Simulation summary

Crystal & Space group & System & Theory & Remark & Result \\
\hline
TeS & P63/mmc & - & TM & - & V/N 21.8 Å³/atom \\
AlH₄ & P-31m & - & r²SCAN+rVV10 & - & valence-band separation E_v1 − E_v2 0.00 eV \\
Ca₂Ni₂Sn & Cmmm & - & DFT (r2SCAN) & - & V/N 21.2 Å³/atom \\
monoclinic Ba₂BiTaO₆ & - & - & OFR2 & - & V/N 15.6 Å³/atom \\
NbMoB₄ & P6/mmm & 1 + 1 superlattice & hybrid DFT (HSE06) & doubtful: it includes the strain energy of another functional's geometry & heat of formation -0.54 eV/atom \\
cubic Mg₃NF₃ (100)/tetragonal AgGaS₂ (101) interface & - & - & r²SCAN+rVV10 & - & work of separation W_sep 0.657 J/m2; closest atomic contact across the interface 1.95 Å; interface dipole potential -1.36 eV \\
hexagonal CdSe (11-20)/orthorhombic MoO₃ (100) interface & - & - & r²SCAN+rVV10 & - & work of separation W_sep 0.20 J/m2; closest atomic contact across the interface 2.70 Å; interface dipole potential -0.59 eV \\
BiScTe₃ & R3m & substitutional vanadium impurity at the Sc site, in the growth that favours it most & r²SCAN+rVV10 with HSE06 band edges & - & ΔH_f (E_F = E_VBM + E_g/2) 0.19 eV \\